Simulation summary

CrMo2BO6 (space group Pnma)
functional: r2SCAN+U
atomic volume: 10.4 Å³/atom

Cs2RuTe3O12 (space group R-3m)
functional: r²SCAN
atomic volume: 14.7 Å³/atom